CsFeSiO$_4$ (Pna2$_1$)
functional: r²SCAN
largest atomic moment: 3.70 μB
magnetisation: 0.00 T
lead of parallel spins over the best other order: -21 meV per magnetic atom

rock-salt ScS (Fm$\bar{3}$m)
functional: LDA
Poisson's ratio (Hill average): 0.277
longitudinal speed of sound in a polycrystal: 7.259 km/s
transverse speed of sound in a polycrystal: 4.034 km/s
elastic Debye temperature: 524.8 K